{"formula": "C1 Hf2 N4", "sg": "P3̄m1", "case": "p-type conduction", "xc": "HSE06 with spin–orbit coupling", "absolute Seebeck coefficient S(T = 600 K) at doping level N = 1e+18 cm⁻³ [μV K⁻¹]": 701, "absolute Seebeck coefficient S(T = 600 K) at doping level N = 1e+19 cm⁻³ [μV K⁻¹]": 503, "absolute Seebeck coefficient S(T = 600 K) at doping level N = 1e+20 cm⁻³ [μV K⁻¹]": 305, "absolute Seebeck coefficient S(T = 600 K) at doping level N = 1e+21 cm⁻³ [μV K⁻¹]": 121}